When monoclinic LiHoO$_{2}$ (P2$_{1}$/c) is calculated with DFT-r2SCAN, the conventional cell volume (Z = 4) is 202.9 Å³.

When tetragonal LaNi$_{4}$Si$_{2}$ (I4/mcm) is calculated with DFT-PBEsol, the conventional cell volume is 383.6 Å³ and the number of formula units Z is 4.